DFT results

Task: estimate the r²SCAN with HSE06 band edges result for Al on Ti's site in Ca4TiN4 (P-1).
Answer: ZPL (e⁻ capture at q = 0) 1.80 eV, Franck-Condon shift d<sub>FC</sub> for capture of an electron by a center of charge 0 0.56 eV, average vibrational quantum for electron capture by a centre of charge 0 55 meV, Huang–Rhys factor S (lower bound, electron capture, q = 0) 10.3, classical activation energy for non-radiative electron capture by a centre of charge 0 0.69 eV and PL peak position for radiative electron capture by the 0 charge state 1.24 eV

Q: What does DD-RSH-CAM give for substitutional Sb on the Sn site (SbSn) in TiSn<sub>3</sub>O<sub>8</sub> (Immm, orthorhombic) (Wyckoff site 2b, x = 0, y = 0.5, z = 0.5) (remark: further charges may be stable)?
A: The zero-phonon energy for hole capture at a centre of charge 0 is 3.57 eV, the relaxation energy E<sub>rel</sub> (hole capture, initial charge 0) is 0.97 eV, the mean phonon energy ħω for hole capture at q = 0 is 79 meV, the lower-bound Huang-Rhys factor for capture of a hole by the defect with charge 0 is 12.3, the classical barrier for nonradiative hole capture in charge state 0 is 1.76 eV and the PL band maximum ħω_max for radiative capture of a VBM hole in charge state 0 is 2.61 eV.

Task: estimate the r²SCAN with HSE06 band edges result for Cl on O's site in monoclinic ZrO2 (P21/c) (site 4e at 0.43 0.17 0.66).
Answer: zero-phonon energy for hole capture at a centre of charge 0 4.80 eV, relaxation energy E<sub>rel</sub> (hole capture, initial charge 0) 0.73 eV, mean phonon energy ħω for hole capture at q = 0 67 meV, lower-bound Huang-Rhys factor for capture of a hole by the defect with charge 0 11.0, classical barrier for nonradiative hole capture in charge state 0 5.62 eV and PL band maximum ħω_max for radiative capture of a VBM hole in charge state 0 4.06 eV

Task: estimate the r²SCAN with HSE06 band edges result for the H interstitial (H<sub>i</sub>) in CaSnF<sub>6</sub> (R-3, rhombohedral).
Answer: zero-phonon energy for hole capture at a centre of charge -1 6.13 eV, relaxation energy E<sub>rel</sub> (hole capture, initial charge -1) 3.46 eV, PL band maximum ħω_max for radiative capture of a VBM hole in charge state -1 2.67 eV and full width at half maximum of the emission band at 300 K for hole capture at charge -1 1.16 eV

Q: What does r²SCAN with HSE06 band edges give for an O-site vacancy (VO) in Ba<sub>2</sub>TiO<sub>4</sub> (P2<sub>1</sub>/c, monoclinic) (4e site (0.33, 0.24, 0.81)) (remark: further charges may be stable)?
A: The zero-phonon energy for hole capture at a centre of charge +1 is 3.43 eV, the relaxation energy E<sub>rel</sub> (hole capture, initial charge +1) is 1.93 eV, the mean phonon energy ħω for hole capture at q = +1 is 29 meV, the lower-bound Huang-Rhys factor for capture of a hole by the defect with charge +1 is 65.9, the classical barrier for nonradiative hole capture in charge state +1 is 0.29 eV and the PL band maximum ħω_max for radiative capture of a VBM hole in charge state +1 is 1.50 eV.

Q: What does r²SCAN with HSE06 band edges give for substitutional Fe on the Y site (FeY) in cubic pyrochlore Y<sub>2</sub>Ge<sub>2</sub>O<sub>7</sub>?
A: The zero-phonon energy for hole capture at a centre of charge -1 is 3.28 eV, the relaxation energy E<sub>rel</sub> (hole capture, initial charge -1) is 0.86 eV, the mean phonon energy ħω for hole capture at q = -1 is 66 meV, the lower-bound Huang-Rhys factor for capture of a hole by the defect with charge -1 is 13.1, the classical barrier for nonradiative hole capture in charge state -1 is 1.69 eV and the PL band maximum ħω_max for radiative capture of a VBM hole in charge state -1 is 2.41 eV.

Q: What does r²SCAN with HSE06 band edges give for substitutional C on the O site (CO) in Li<sub>4</sub>SeO<sub>5</sub> (C2/c, monoclinic) (site (0.09, 0.18, 0.93), multiplicity 8, Wyckoff letter f) (remark: further charges may be stable)?
A: The zero-phonon energy for hole capture at a centre of charge 0 is 2.72 eV, the relaxation energy E<sub>rel</sub> (hole capture, initial charge 0) is 1.32 eV, the mean phonon energy ħω for hole capture at q = 0 is 95 meV, the lower-bound Huang-Rhys factor for capture of a hole by the defect with charge 0 is 13.9, the classical barrier for nonradiative hole capture in charge state 0 is 0.37 eV and the PL band maximum ħω_max for radiative capture of a VBM hole in charge state 0 is 1.40 eV.

Q: What does r²SCAN with HSE06 band edges give for Al vacancy in monoclinic AlNbO4 (C2/m) (remark: further charges may be stable)?
A: The ZPL (e⁻ capture at q = -2) is 2.70 eV, the Franck-Condon shift d<sub>FC</sub> for capture of an electron by a center of charge -2 is 1.15 eV, the average vibrational quantum for electron capture by a centre of charge -2 is 66 meV, the Huang–Rhys factor S (lower bound, electron capture, q = -2) is 17.5, the classical activation energy for non-radiative electron capture by a centre of charge -2 is 0.52 eV and the PL peak position for radiative electron capture by the -2 charge state is 1.54 eV.

Q: What does HSE06 give for C on O's site in orthorhombic Ba2SiO4 (Pnma) (site 4c at 0.49 0.25 0.58)?
A: The ZPL (e⁻ capture at q = +1) is 3.54 eV and the classical activation energy for non-radiative electron capture by a centre of charge +1 is 0.00 eV.

Q: What does HSE06 give for a Te-on-Ga antisite defect (TeGa) in chalcopyrite AgGaTe<sub>2</sub>?
A: The zero-phonon energy for hole capture at a centre of charge -1 is 0.65 eV, the relaxation energy E<sub>rel</sub> (hole capture, initial charge -1) is 0.24 eV, the PL band maximum ħω_max for radiative capture of a VBM hole in charge state -1 is 0.40 eV and the full width at half maximum of the emission band at 300 K for hole capture at charge -1 is 0.27 eV.

Task: estimate the r²SCAN with HSE06 band edges result for a F-on-O antisite defect (FO) in BiB<sub>2</sub>O<sub>4</sub>F (P3<sub>2</sub>, trigonal) (at (0.15, 0.59, 0.31), Wyckoff 3a) (remark: further charges may be stable).
Answer: zero-phonon energy for hole capture at a centre of charge -1 3.87 eV, relaxation energy E<sub>rel</sub> (hole capture, initial charge -1) 1.20 eV, mean phonon energy ħω for hole capture at q = -1 47 meV, classical barrier for nonradiative hole capture in charge state -1 1.49 eV, PL band maximum ħω_max for radiative capture of a VBM hole in charge state -1 2.67 eV and full width at half maximum of the emission band at 300 K for hole capture at charge -1 0.66 eV

Q: What does r²SCAN with HSE06 band edges give for substitutional N on the S site (NS) in AuGaS<sub>2</sub> (Cc, monoclinic) (at (0.26, 0.17, 0.77), Wyckoff 4a) (remark: further charges may be stable)?
A: The ZPL (e⁻ capture at q = 0) is 1.72 eV, the Franck-Condon shift d<sub>FC</sub> for capture of an electron by a center of charge 0 is 0.33 eV, the average vibrational quantum for electron capture by a centre of charge 0 is 41 meV, the Huang–Rhys factor S (lower bound, electron capture, q = 0) is 8.0, the classical activation energy for non-radiative electron capture by a centre of charge 0 is 1.47 eV and the PL peak position for radiative electron capture by the 0 charge state is 1.39 eV.

Q: What does r²SCAN with HSE06 band edges give for H on O's site in Pb2ZrTiO6 (R3m) (site 9b at 0.17 0.83 0.29)?
A: The zero-phonon energy for hole capture at a centre of charge 0 is 3.23 eV, the relaxation energy E<sub>rel</sub> (hole capture, initial charge 0) is 0.87 eV, the mean phonon energy ħω for hole capture at q = 0 is 78 meV, the classical barrier for nonradiative hole capture in charge state 0 is 1.62 eV, the PL band maximum ħω_max for radiative capture of a VBM hole in charge state 0 is 2.37 eV and the full width at half maximum of the emission band at 300 K for hole capture at charge 0 is 0.64 eV.

Task: estimate the r²SCAN with HSE06 band edges result for F on O's site in Ba4PtTi2O10 (Cmce) (site 8f at 0 0.23 0.35).
Answer: zero-phonon energy for hole capture at a centre of charge -1 2.28 eV

Task: estimate the r²SCAN+rVV10 with HSE06 band edges result for substitutional I on the Se site (ISe) in PdSe<sub>2</sub> (P2<sub>1</sub>/c, monoclinic).
Answer: ZPL (e⁻ capture at q = +1) 0.57 eV, Franck-Condon shift d<sub>FC</sub> for capture of an electron by a center of charge +1 0.20 eV, average vibrational quantum for electron capture by a centre of charge +1 18 meV, Huang–Rhys factor S (lower bound, electron capture, q = +1) 11.4, classical activation energy for non-radiative electron capture by a centre of charge +1 0.17 eV and PL peak position for radiative electron capture by the +1 charge state 0.37 eV

Q: What does r²SCAN with HSE06 band edges give for a B-site vacancy (VB) in high-temperature Y(BH<sub>4</sub>)<sub>3</sub>?
A: The zero-phonon energy for hole capture at a centre of charge 0 is 4.77 eV, the PL band maximum ħω_max for radiative capture of a VBM hole in charge state 0 is 4.01 eV and the full width at half maximum of the emission band at 300 K for hole capture at charge 0 is 0.80 eV.

Q: What does r²SCAN with HSE06 band edges give for substitutional Er on the Sr site (ErSr) in SrSeO<sub>3</sub> (P2<sub>1</sub>/m, monoclinic)?
A: The zero-phonon energy for hole capture at a centre of charge 0 is 3.44 eV, the relaxation energy E<sub>rel</sub> (hole capture, initial charge 0) is 2.12 eV, the mean phonon energy ħω for hole capture at q = 0 is 41 meV, the lower-bound Huang-Rhys factor for capture of a hole by the defect with charge 0 is 51.7, the classical barrier for nonradiative hole capture in charge state 0 is 0.21 eV and the PL band maximum ħω_max for radiative capture of a VBM hole in charge state 0 is 1.32 eV.